Computed values

tetragonal InBSb2 [P-4m2, No. 115] by PBEsol -> conventional cell volume (4 atoms) 101.4 Å³
In2Ge2O7 [Fd-3m] by r2SCAN -> conventional cell volume 923.1 Å³, number of atoms in the cell 88
hexagonal LaFBr2 [P63/mmc, No. 194] by SevenNet-l3i5+D3(BJ) (machine-learned potential) -> conventional cell volume 210.0 Å³, number of formula units Z 2
BaPdN [P42/mmc] by r2SCAN -> conventional cell volume 125.9 Å³, number of atoms in the cell 6
La2Rh4CuNiB2 [I4/mmm] by SevenNet-l3i5 (machine-learned potential) -> conventional cell volume 306.5 Å³, number of atoms in the cell 20
orthorhombic Ta2NbHfGe2 [Cmcm, No. 63] by PBEsol -> conventional cell volume 417.8 Å³, number of formula units Z 4, volume per atom 17.41 Å³
HfMn2Au [Fm-3m] by r2SCAN -> conventional cell volume 262.2 Å³, number of formula units Z 4
LiAlO2 [I41/amd] by r2SCAN -> conventional cell volume 124.0 Å³, number of formula units Z 4
cubic NiFe [Pm-3m, No. 221] by LDA -> conventional cell volume (2 atoms) 21.21 Å³
NaCl-type ytterbium(II) sulfide by revTPSS -> conventional cell volume (8 atoms) 177.3 Å³
monoclinic ScCoNiF7 [P21/c, No. 14] by r2SCAN+U -> conventional cell volume (Z = 4) 508.8 Å³
Zr3SnC4 [P-43m] by PET-OMAD-S (machine-learned potential) -> conventional cell volume 128.8 Å³, number of atoms in the cell 8